Simulation summary

Cu3Ni2RhO6 (space group C2/m) by r2SCAN+U → conventional cell volume 265.9 Å³, number of atoms in the cell 24
GaB2Al3N6 (space group P31m) by r2SCAN meta-GGA → cell volume (12 atoms) 107.1 Å³
Ca2ZnGa7 (space group P-4m2) by r2SCAN meta-GGA → unit cell volume 194.4 Å³, number of formula units Z 1, volume per atom 19.44 Å³
rock-salt CaSe (space group Fm-3m) by MS2 → volume of the conventional unit cell (8 atoms) 210.3 Å³